Simulation summary

compound & space group & method & remark & result \\
\hline
ZrCuAu & I4mm & DFT-r2SCAN & the magnetic order is undecided & magnetic moment 0.37 μB per formula unit \\
Ca$_{3}$CePt$_{4}$ & Pm, monoclinic & DFT-r2SCAN & - & magnetic moment 0.00 μB per formula unit \\
Au$_{2}$BaS$_{4}$Si & C222$_{1}$, orthorhombic & DFT-r2SCAN & - & magnetic moment 0.00 μB/formula unit \\
Np$_{2}$O$_{5}$ & P2/c, monoclinic & r2SCAN+U & - & total magnetic moment 4.00 μB/formula unit \\
Ge$_{2}$NiSc & Immm, orthorhombic & DFT-r2SCAN & - & net moment m per formula unit 0.00 μ_B \\
GaInMn$_{2}$O$_{5}$ & P6$_{3}$/mmc, hexagonal & PBE+U & - & magnetic moment per formula unit 0.00 μB \\
La$_{3}$Te$_{4}$ & I$\bar{4}$3d, cubic & r2SCAN+rVV10 & - & magnetic moment 0.00 μB/formula unit \\
F$_{6}$PdRb$_{2}$ & Fm$\bar{3}$m, cubic & DFT-r2SCAN & - & magnetic moment per formula unit 0.00 μB \\
CrMoN$_{2}$ & P4/mmm, tetragonal & DFT-HSE06 & doubtful; another spin order may be lower & magnetic moment per formula unit 1.09 μB \\
BaVO2H & P4/mmm & DFT-HSE06 & other calculations of this phase find no net moment & net moment m per formula unit 2.0 μ_B \\
Cr$_{3}$Fe$_{4}$Ta$_{8}$V & P4/mmm, tetragonal & DFT-r2SCAN & doubtful; another spin order may be lower & total magnetic moment 4.08 μB/formula unit \\
TaTcTe$_{4}$ & Pmma, orthorhombic & r2SCAN+rVV10 & - & net magnetic moment 0.00 μB per formula unit \\
Ga$_{3}$In & Pm$\bar{3}$m, cubic & r2SCAN+rVV10 & - & total magnetic moment per formula unit 0.00 μB \\
CCl$_{2}$Co$_{2}$ & P$\bar{3}$m1, trigonal & rVV10 & another spin order may be lower & magnetic moment 1.81 μB per formula unit \\
Co$_{4}$ScZn & F$\bar{4}$3m, cubic & DFT (LDA) & - & total magnetic moment per formula unit 4.01 μB \\
Sc6CoZn5 & Cmmm & DFT-r2SCAN & - & net moment m per formula unit 0.00 μ_B \\
Ni2O3 & Ia-3 & r2SCAN+U & - & total magnetic moment 2.0 μB per formula unit \\
Ga$_{2}$MnNd$_{2}$Re & P$\bar{4}$m2, tetragonal & DFT-r2SCAN & another spin order may be lower & total magnetic moment 10.15 μB per formula unit \\
Ba2FeAuN & P4/mmm & DFT-r2SCAN & another spin order may be lower & total spin moment per formula unit 2.53 μB \\
AlMn$_{2}$Ta & Fm$\bar{3}$m, cubic & DFT-PBE & - & magnetic moment 1.99 μB per formula unit \\
scheelite-type BaMoO$_{4}$ & I4$_{1}$/a, tetragonal & r2SCANh & - & total magnetic moment 0.00 μB per formula unit \\
GePb$_{4}$S$_{4}$Te & R3m, rhombohedral & r2SCAN+rVV10 & - & net moment 0.00 μB/formula unit \\
BaMgN$_{3}$Ta & Cmcm, orthorhombic & DFT-r2SCAN & - & total magnetic moment 0.00 μB per formula unit \\
cubic BaFeO$_{3}$ & Pm$\bar{3}$m, cubic & r2SCAN+U & - & total magnetic moment per formula unit 4.01 μB \\